Simulation summary

compound, symmetry, system, functional, result
MgSnAs2, No. 33, -, r2SCAN+rVV10, magnetization M 0.00 μ_B/atom
Sr2NBr, No. 166, evaluated at temperature T = 600 K, r2SCAN meta-GGA, ω at 50% κph accumulation 66 cm⁻¹; ω at 90% κph accumulation 139 cm⁻¹